Calculated properties

We ran BEEF-vdW on Ge14Sb2Se19 (#146) (two widely spaced dopants) and found that its density of states within about 0.4 eV of the Fermi level is 0.395 states/eV per atom.
We ran DFT-LDA on Pt3SnS4Se4 (#156) (at 2 gigapascals) and found that its density of states within about 0.4 eV of the Fermi level is 0.202 states/eV per atom.
When Ir2Pd2CoNi3Si4 (Fmm2) (+2.25% shear strain between [010] and [100]) is calculated with DFT (PBEsol), the density of states within about 0.4 eV of the Fermi level is 0.533 states/eV per atom, the energy relative to the unstrained cell is 2.218 meV/atom and the shear stress is 2.590 GPa.
We ran r2SCAN+rVV10 on Ni2MnRhSe8 (#12) (at 1 gigapascals) (remark: not the ground state) and found that its density of states within about 0.4 eV of the Fermi level is 0.357 states/eV per atom, its spin polarisation near the Fermi level is 7.08 % and its largest spin moment on one atom is 3.290 μB.
When Ga2Mn (#191) is calculated with WC, the density of states within about 0.4 eV of the Fermi level is 0.636 states/eV per atom and the largest spin moment on one atom is 3.507 μB.
When the neutral point defect v_{Al} in AlAu3Y4 (#25) (32-atom supercell) is calculated with DFT (PBEsol), the density of states within about 0.4 eV of the Fermi level is 0.852 states/eV per atom.
We ran HSE12 on Ga substituting for Zn in ZnNi2Se4 (I41/amd) (1 in 4) and found that its density of states within about 0.4 eV of the Fermi level is 0.430 states/eV per atom.
When Nb2TiSnS8 (#5) is calculated with vdW-DF3-opt2, the density of states within about 0.4 eV of the Fermi level is 0.438 states/eV per atom.
When the point defect Ir_{Cr} in C15 Cr2Nb (#227) (site fraction 1/16) is calculated with SCAN, the density of states within about 0.4 eV of the Fermi level is 1.121 states/eV per atom.
When Pd5AuIn3 (P63/mcm) (at 2.5 GPa) is calculated with hybrid DFT (HSE06), the density of states within about 0.4 eV of the Fermi level is 0.292 states/eV per atom.
We ran DFT (r2SCAN) on the point defect Al_{Sn} in Sn2Pd4ScY (#166) (site fraction 1/8) and found that its density of states within about 0.4 eV of the Fermi level is 0.464 states/eV per atom.
We ran SCAN on Co2PdNi3As3 (Amm2) and found that its density of states within about 0.4 eV of the Fermi level is 0.407 states/eV per atom.
We ran DFT (PBEsol) on Hf2Mg3 (#166) and found that its density of states within about 0.4 eV of the Fermi level is 0.654 states/eV per atom.
We ran DFT (PBEsol) on CdZnTi8 (#65) (remark: doubtful: it relaxed to a cell whose proportions differ from the given one's by over 8%) and found that its density of states within about 0.4 eV of the Fermi level is 1.203 states/eV per atom, its shear modulus (Hill average) is 37.56 GPa, its Young's modulus (Hill average) is 101.3 GPa, its highest zone-centre vibration of the computed cell is 273.2 cm⁻¹, its energy of mixing from Ti4Zn and Ti4Cd in the I4/mmm structure is 14.66 meV/atom and its Poisson's ratio (Hill average) is 0.348.
When Ni2Co2ZrMg (#115) (superlattice with a 2 + 2 repeat) is calculated with hybrid DFT (HSE06) (remark: doubtful: the cells may be in different spin or electronic states, so their differences needn't come from the stated change), the density of states within about 0.4 eV of the Fermi level is 0.398 states/eV per atom, the spin polarisation near the Fermi level is -5.17 % and the largest spin moment on one atom is 1.599 μB.
We ran DFT (PBEsol) on Pt10CdIn (Cmmm) (1 + 1 superlattice) (remark: doubtful: the average over energy may be far from the value at the Fermi level itself, and can even change the other way) and found that its density of states within about 0.4 eV of the Fermi level is 0.857 states/eV per atom.